Calculated properties

r²SCAN predicts that Y3Ag2Ge4 (C2/m) has a real permittivity ε′ at 633 nm of 4.8 and an imaginary part of the relative permittivity at 633 nm of 21.
r²SCAN predicts that ScMnRhPd (F-43m) has a real permittivity ε′ at 633 nm of -4.1 and an imaginary part of the relative permittivity at 633 nm of 13.
r²SCAN predicts that CaLaMg14 (P-6m2) has a real permittivity ε′ at 633 nm of -24 and an imaginary part of the relative permittivity at 633 nm of 12.
r²SCAN predicts that La2Ni3AuSi4 (P-4m2) has a real permittivity ε′ at 633 nm of 1.4 and an imaginary part of the relative permittivity at 633 nm of 14.
r²SCAN predicts that AgAu2 (Immm) has a real permittivity ε′ at 633 nm of -14 and an imaginary part of the relative permittivity at 633 nm of 2.4.
r²SCAN gives Ca2NiIrN2 (P42/mnm) a real permittivity ε′ at 633 nm of -0.52 and an imaginary part of the relative permittivity at 633 nm of 6.3.
r²SCAN gives Sc5Ru4Cd (P4/mmm) a real permittivity ε′ at 633 nm of 4.7 and an imaginary part of the relative permittivity at 633 nm of 12.
r²SCAN gives Ca2Pd5Zn2Sb (P4/mbm) a real permittivity ε′ at 633 nm of -7.0 and an imaginary part of the relative permittivity at 633 nm of 18.
r²SCAN gives ThPd5Cu2 (I4/mmm) a real permittivity ε′ at 633 nm of -0.30 and an imaginary part of the relative permittivity at 633 nm of 27.
r²SCAN predicts that Ba2Mg3GaGe4 (P-4m2) has a real permittivity ε′ at 633 nm of 11 and an imaginary part of the relative permittivity at 633 nm of 15.
r²SCAN predicts that Pd3Pt4Sn (Pmma) has a real permittivity ε′ at 633 nm of -11 and an imaginary part of the relative permittivity at 633 nm of 20.
r²SCAN predicts that La2NiCuC (P4/mmm) has a real permittivity ε′ at 633 nm of 0.59 and an imaginary part of the relative permittivity at 633 nm of 14.
r²SCAN predicts that RbNaHg4 (P6/mmm) has a real permittivity ε′ at 633 nm of 1.1 and an imaginary part of the relative permittivity at 633 nm of 11.
r²SCAN gives Ir3Zn (Imm2) a real permittivity ε′ at 633 nm of -7.0 and an imaginary part of the relative permittivity at 633 nm of 34.
r²SCAN predicts that Ca5AgGa2 (I4/mcm) has a real permittivity ε′ at 633 nm of -10 and an imaginary part of the relative permittivity at 633 nm of 14.
r²SCAN gives HfBi (Cmcm) a real permittivity ε′ at 633 nm of 7.5 and an imaginary part of the relative permittivity at 633 nm of 23.